MgCo2IrC (P4/mmm) by r2SCAN → unit cell volume 59.30 Å³, number of formula units Z 1, volume per atom 11.86 Å³